Computed values

In4Au3 [No. 12]
functional: DFT-r2SCAN
plasma frequency: 6.96 eV
Fermi velocity v_F (rms): 10.8 ×10⁵ m/s
product of electrical resistivity ρ and carrier mean free path λ: 11.6 ×10⁻¹⁶ Ω m²
min. plasma freq.: 5.62 eV
Drude plasma energy (maximum over directions): 7.55 eV
product of resistivity and electron mean free path along the most favourable axis: 10.3 ×10⁻¹⁶ Ω m²

Y5GeSi2 [I4/mcm]
functional: DFT-r2SCAN
plasma frequency: 1.88 eV
Fermi velocity v_F (rms): 1.84 ×10⁵ m/s
product of electrical resistivity ρ and carrier mean free path λ: 28.8 ×10⁻¹⁶ Ω m²
min. plasma freq.: 1.57 eV
Drude plasma energy (maximum over directions): 2.02 eV
product of resistivity and electron mean free path along the most favourable axis: 25.1 ×10⁻¹⁶ Ω m²